Simulation summary

## Mg6PdO8 (space group Fm-3m), at 300 K
r2SCAN meta-GGA results
ω at 50% κ$_{ph}$ accumulation (100 nm grains): 146 cm^-1
ω at 90% κ$_{ph}$ accumulation (100 nm grains): 394 cm^-1

## monoclinic Ba$_{2}$TeSe$_{5}$ (space group Cm), T = 300 K
r2SCAN+rVV10 results
ω at 50% κ$_{ph}$ accumulation (100 nm grains): 35 cm^-1
ω at 90% κ$_{ph}$ accumulation (100 nm grains): 77 cm^-1

## tetragonal zinc beryllium oxide ZnBeO$_{2}$ (space group I$\bar{4}$2d), T = 300 K
r2SCAN meta-GGA results
ω at 50% κ$_{ph}$ accumulation (100 nm grains): 107 cm^-1
ω at 90% κ$_{ph}$ accumulation (100 nm grains): 450 cm^-1

## BaCu2O4 (space group I41/a), at 300 K
r2SCAN meta-GGA results
ω at 50% κ$_{ph}$ accumulation (100 nm grains): 66 cm^-1
ω at 90% κ$_{ph}$ accumulation (100 nm grains): 204 cm^-1

## orthorhombic KGeON (space group Pca2$_{1}$), T = 300 K
r2SCAN meta-GGA results
ω at 50% κ$_{ph}$ accumulation (100 nm grains): 75 cm^-1
ω at 90% κ$_{ph}$ accumulation (100 nm grains): 348 cm^-1

## orthorhombic hafnium oxide HfO$_{2}$ (space group Pmn2$_{1}$), T = 600 K
r2SCAN meta-GGA results
ω at 50% κ$_{ph}$ accumulation (100 nm grains): 107 cm^-1
ω at 90% κ$_{ph}$ accumulation (100 nm grains): 402 cm^-1

## monoclinic lanthanum indium gallium oxide La$_{2}$InGaO$_{6}$ (space group P2$_{1}$/c), T = 300 K
r2SCAN meta-GGA results
ω at 50% κ$_{ph}$ accumulation (100 nm grains): 68 cm^-1
ω at 90% κ$_{ph}$ accumulation (100 nm grains): 263 cm^-1

## triclinic gadolinium gold oxide Gd$_{3}$AuO$_{6}$ (space group P$\bar{1}$), T = 600 K
r2SCAN meta-GGA results
ω at 50% κ$_{ph}$ accumulation (100 nm grains): 66 cm^-1
ω at 90% κ$_{ph}$ accumulation (100 nm grains): 306 cm^-1